r2SCAN predicts that UAuAs2 in P4/nmm has a density of electronic states g(E) within roughly 0.2 eV on either side of the Fermi level of 0.706 states/eV per atom, a spin polarisation of the electronic states near the Fermi level of 77.96 % and a largest local magnetic moment (spin contribution) of 2.276 μ_B.
PBEsol+SOC predicts that tetragonal Y2PdMn3Ga4 in P-4m2 has a density of electronic states g(E) within roughly 0.2 eV on either side of the Fermi level of 0.732 states/eV per atom, a largest local magnetic moment (spin contribution) of 3.415 μ_B and a maximum absolute local orbital moment of 0.014 μ_B.
OFR2 gives tetragonal HfZr2Ru3 in P4/mmm (under uniaxial strain of -4.5% in the [001] direction) a density of electronic states g(E) within roughly 0.2 eV on either side of the Fermi level of 0.315 states/eV per atom, a strain energy Es of 38.10 meV atom⁻¹ and an axial stress under uniaxial loading (tensile positive) of -15.99 GPa.
r2SCAN gives monoclinic Sc2Hf2N3 in C2/m a density of electronic states g(E) within roughly 0.2 eV on either side of the Fermi level of 0.290 states/eV per atom.
HISS predicts that the (100) surface of Ti2Co2Cu in P4/mbm (10.0 Å film) has a density of electronic states g(E) within roughly 0.2 eV on either side of the Fermi level of 0.491 states/eV per atom.
HSE06 predicts that hexagonal Sc6RuSe2 in P-62m has a density of electronic states g(E) within roughly 0.2 eV on either side of the Fermi level of 0.558 states/eV per atom.
WC gives cubic Co7Ge in Fm-3m a density of electronic states g(E) within roughly 0.2 eV on either side of the Fermi level of 1.345 states/eV per atom, a spin polarisation of the electronic states near the Fermi level of -69.53 % and a largest local magnetic moment (spin contribution) of 1.672 μ_B.
r2SCAN predicts that CaYCd2 in Fm-3m has a density of electronic states g(E) within roughly 0.2 eV on either side of the Fermi level of 0.549 states/eV per atom, an average vF of 6.125 10⁵ m/s, a ħω_p (directional average) of 4.999 eV and a ρ0λ averaged over transport directions of 13.37 10⁻¹⁶ Ω m².